Q: What does SevenNet-l3i5 (machine-learned potential) give for In2Ga2SbP3 (R3m)?
A: The volume of the unit cell (hexagonal axes) is 617.7 Å³ and the number of formula units Z is 3.

Task: estimate the PET-OMat-S+D3(BJ) (machine-learned potential) result for 1T-HfS<sub>2</sub> (P-3m1).
Answer: unit cell volume 64.49 Å³ and number of formula units Z 1

Q: What does r²SCAN+rVV10 give for AlAs<sub>9</sub>In<sub>8</sub> (Cmc2<sub>1</sub>)?
A: The conventional cell volume is 1975 Å³ and the number of atoms in the cell is 72.

Task: estimate the r2SCAN result for K2CdPdF6 (Fm-3m).
Answer: unit cell volume 652.4 Å³ and number of formula units Z 4

Q: What does r²SCAN+rVV10 give for MgSb<sub>3</sub> (Pmm2)?
A: The unit cell volume is 112.4 Å³ and the number of formula units Z is 1.

Q: What does r2SCAN give for BaNi2Sn2 (C2/m)?
A: The conventional cell volume is 233.5 Å³ and the number of formula units Z is 2.

Task: estimate the r²SCANh result for O<sub>7</sub>Sn<sub>2</sub>Sr<sub>3</sub> (Cmcm).
Answer: unit cell volume 675.4 Å³ and number of formula units Z 4

Q: What does optB88-vdW give for Mo<sub>3</sub>Rh (Immm)?
A: The unit cell volume (Z = 2) is 124.5 Å³.

Q: What does rVV10 give for F<sub>4</sub>Nb (I4/mmm)?
A: The unit cell volume is 134.1 Å³, the number of atoms in the cell is 10 and the volume per atom is 13.41 Å³.

Task: estimate the r2SCAN result for BaAgAl3 (I4mm).
Answer: unit cell volume (Z = 2) 235.0 Å³ and volume per atom 23.50 Å³

Task: estimate the r2SCAN result for Li2Be2AsP (P4/nmm).
Answer: unit cell volume 164.6 Å³ and number of formula units Z 2

Q: What does PBEsol give for GeTaTi (I4/mmm)?
A: The cell volume V is 200.2 Å³ and the number of atoms in the cell is 12.